Task: estimate the r²SCAN result for Au3MgSr3 in C2/m.
Answer: mean Bader charge (Sr) 1.33 e, mean Bader charge (Mg) 1.32 e and mean Bader charge (Au) -1.77 e

Q: What does r2SCAN+rVV10 give for Br2Cs5S4Sb in Amm2?
A: The mean Bader charge (Cs) is 0.82 e, the mean Bader charge (Sb) is 1.68 e, the mean Bader charge (S) is -1.03 e and the mean Bader charge (Br) is -0.83 e.